Computed values

When MoIr7 (space group Fm-3m) is calculated with r2SCAN meta-GGA, the density is 20.93 g/cm³, the energy above competing phases is 38 meV/atom, the cohesive energy is 7.05 eV/atom and the states at Fermi level is 0.72 per eV per atom. We ran r2SCAN meta-GGA on Ti9Zn2Al (space group P4/mmm) and found that its colour CIELAB (L*) is 79, its colour CIELAB (a*) is 2, its colour CIELAB (b*) is 3 and its colour CIELAB (C*) is 3. We ran r2SCAN meta-GGA on La2Cu5Zn12 (space group R-3m) and found that its colour CIELAB (L*) is 83, its colour CIELAB (a*) is -1, its colour CIELAB (b*) is 0.00 and its colour CIELAB (C*) is 2. We ran r2SCAN+D3(BJ)-ATM on the (100) Nb2WTiO8 surface (space group Cmmm) (6.8 Å film) and found that its work function is 4.02 eV. When La2S3 (space group Pnma) is calculated with r2SCAN+rVV10, the energy of formation is -2.54 eV per atom. When it is measured, the formation enthalpy is -1184.1 kJ/mol (rhomb, 298 K). When the YIn3/BeTe(110) contact is calculated with r2SCAN with HSE06 band edges (remark: this method failed its lab check), the electron barrier is 1.63 eV and the hole barrier is 0.78 eV. When Ba2SrWO6 (space group Fm-3m) is calculated with r2SCAN meta-GGA, the mean Bader basin volume (Ba) is 24.5 Å³, the mean Bader basin volume (Sr) is 14.8 Å³, the mean Bader basin volume (W) is 8.4 Å³ and the mean Bader basin volume (O) is 14.6 Å³. We ran r2SCAN meta-GGA on Y2Rh4Ge3Sb (space group P-4m2) and found that its interband ε2 (0.5 eV) is 50, its interband ε2 (0.75 eV) is 50, its interband ε2 (1 eV) is 36, its interband ε2 (1.25 eV) is 31, its interband ε2 (1.5 eV) is 20 and its interband ε2 (2 eV) is 15. We ran r2SCAN meta-GGA on BaY2MgO5 (space group Immm) and found that its strongest infrared line is 296 cm-1, its strongest infrared line's intensity is 1711 km/mol, its total infrared intensity is 6830 km/mol and its highest polar longitudinal frequency is 851 cm-1. We ran r2SCAN meta-GGA on MgZrPt2Bi2 (space group I-42d) and found that its mean on site force constant (Mg) is 58 N/m, its mean on site force constant (Zr) is 169 N/m, its mean on site force constant (Pt) is 138 N/m and its mean on site force constant (Bi) is 152 N/m. We ran r2SCAN meta-GGA on Ba3AlO4 (space group Pnma) (at 300 K) and found that its median free path (heat carriers) is 26 nm, its median speed (heat carriers) is 2.2 km/s and its median lifetime (heat carriers) is 9.7 ps. We ran r2SCAN+U on AgBiFe2O6(O2) (space group P1) and found that its mean electron mass is 5.90 electron masses. We ran HSE06 hybrid DFT on the (001) Hf2NiRuSb2 surface (space group I-42d) (Ru (out of NiRu) termination above Hf2Sb2, from the bulk band edges) and found that its surface ionization energy is 4.18 eV. When the neutral point defect V_Ra in Ra2LaOsO6 (space group Fm-3m) (30-atom cell) is calculated with r2SCAN+D3(BJ) (remark: not the ground state), the net spin moment of the cell is 7 μB and the largest spin moment on one atom is 1.407 μB. When glassy Si-Ta-La-O-N (cation ratio Si:Ta:La = 36:35:29, N/(N+O) = 0.23) is calculated with HSE06 hybrid DFT (remark: a learned potential made the glass), the calculated gap with tail states is 3.833 eV. We ran r2SCAN with the coupling to phonons on TmS (space group Fm-3m) and found that its Sommerfeld coefficient γ in r2SCAN is 3.42 mJ/(mol K²).